Calculated properties

- intermetallic Ni2In2Ga (Immm): DFT-r2SCAN ΔE_hull 69 meV/atom, cohesive energy E_c 3.61 eV atom⁻¹, DOS(E_F) 0.40 per eV per atom, Sommerfeld constant without mass enhancement 4.70 mJ/(mol K²), ρ 8.68 g/cm3
- intermetallic Y2TiIr4Ga3 (P-4m2): DFT-r2SCAN ΔE_hull 73 meV/atom, cohesive energy E_c 5.84 eV atom⁻¹, DOS(E_F) 0.49 per eV per atom, Sommerfeld constant without mass enhancement 11.7 mJ/(mol K²), ρ 11.03 g/cm3, formation energy E_f calculated with spin–orbit coupling (SOC) -0.833 eV atom⁻¹
- intermetallic Sc6Co4NiPd (I4/mmm): PBEsol+DMFT Sommerfeld constant 38.22 mJ/(mol K²)
- Cu6AlSi (copper aluminum silicide) (P4/mmm): DFT-r2SCAN ΔE_hull 22 meV/atom, cohesive energy E_c 4.07 eV atom⁻¹, DOS(E_F) 0.27 per eV per atom, Sommerfeld constant without mass enhancement 5.12 mJ/(mol K²), ρ 7.66 g/cm3